Be2SiC2 (P42/nmc) | r2SCAN meta-GGA | unit-cell volume 82.00 Å³ | number of formula units Z 2